First-principles data

With r²SCAN, we obtain for V2Te [Pmmn] a total spin moment of 0.00 μB/formula unit.
Calculations on PbV3Mn4O12 [R-3] with r²SCAN (remark: another spin order may be lower) yield a total spin moment per formula unit of 21.0 μB.
Calculations on Cr2YBa2F11 [P32] with r²SCAN+U yield a total magnetic moment of 8.0 μB per formula unit.
With r²SCAN+rVV10, we obtain for ReGaCl8 [Cmcm] (remark: the magnetic order is undecided) a total magnetization per formula unit of 2.0 μ_B.
With r²SCAN, we obtain for Cr2Mn2CoO8 [Imm2] a magnetic moment of 9.00 μB per formula unit.
Calculations on GaTi4C2 [R-3m] with r²SCAN yield a total spin moment of 0.00 μB/formula unit.
With r²SCAN, we obtain for Ta3Mn2CsO10 [P4/mmm] (remark: another spin order may be lower) a net magnetic moment of 10.00 μB per formula unit.
Calculations on SbTiO3 [P4mm] with GGA-PBEsol (remark: another spin order may be lower) yield a magnetic moment of 0.74 μB/formula unit.
With r²SCAN, we obtain for Co4Mn3Er2B6 [R-3m] (remark: 4f moments left out; the magnetic order is undecided) a magnetic moment per formula unit of 16.18 μB.
With r²SCAN, we obtain for Mn3O2Te [Ibam] a net moment per formula unit of 0.00 μB.
Calculations on Co3Mn [P-6m2] with r²SCAN yield a total spin moment of 8.79 μB per formula unit.
With r²SCAN, we obtain for Al2BaGe4 [I4/mmm] a total moment μ_tot of 0.00 μB per formula unit.
With B3LYP, we obtain for Al7BeCu8O16 [R-3m] (remark: the magnetic order is undecided) a magnetic moment of 1.00 μB per formula unit.
Calculations on Ba2OI2 [Ibam] with GGA-PBE yield a magnetic moment of 0.00 μB/formula unit.
With r²SCAN, we obtain for CaSeO4 [Ima2] a magnetic moment of 0.00 μB per formula unit.
With HSE, we obtain for AgCsI2 [P4/nmm] a magnetic moment of 0.00 μB/formula unit.